[PBE+D3(BJ)] VPtTe4 [P2/m, monoclinic]: volume of the conventional unit cell = 148.2 Å³, number of formula units Z = 1